DFT results

r2SCAN+rVV10 gives GeS (space group #186) (at 600 K) a frequency below which heat is carried (50%) of 63 cm-1 and a frequency below which heat is carried (90%) of 113 cm-1.
HSE gives V on Si's site in amorphous Si3N4 (remark: this method missed its lab check in oxides; a learned potential made the glass) a standard deviation over sites of the vertical level above valence band (charge +1 to 0) of 0.65 eV, a standard deviation over sites of the vertical level above valence band (charge 0 to -1) of 0.58 eV and a standard deviation over sites of the vertical level above valence band (charge -1 to 0) of 0.26 eV.
r²SCAN gives Hf2MnGa3 (space group #194) a states at Fermi level with spin-orbit coupling of 0.45 per eV per atom.
r²SCAN predicts that RbBe2P3O10 (space group #15) has a rms displacement along one axis at 298 K (Rb) of 0.153 Å, a rms displacement along one axis at 298 K (Be) of 0.094 Å, a rms displacement along one axis at 298 K (P) of 0.085 Å and a rms displacement along one axis at 298 K (O) of 0.106 Å.
r2SCAN+U predicts that Sr4NiTaO8 (space group Cmmm) has an electron mass (along a) of 0.85 m_e, an electron mass (along c) of 0.88 m_e and an electron mass (along b) of 5.0 m_e.
r2SCAN+rVV10 with HSE06 band edges gives Mg vacancy in AgMg2AlTe4 (space group I-42m) (in the growth that favours it most) (remark: further charges may be stable) a formation energy with Fermi level in mid gap of 0.82 eV.
r2SCAN+rVV10 predicts that K3La3ZrS8 (space group R-3m) has a quadrupole coupling size (La) of 43.1 MHz, a highest NQR line (La) of 9.19 MHz, a field gradient Vzz (Zr) of 1.19 ×10²¹ V/m², a field gradient's asymmetry (Zr) of 0.00, a quadrupole coupling size (Zr) of 5.06 MHz and a highest NQR line (Zr) of 1.52 MHz.
r2SCAN+rVV10 gives La2BiO2(101) on TaIr3(100) a work of separation of 2.65 J/m², a shortest distance across of 1.99 Å and a contact potential of -1.87 eV.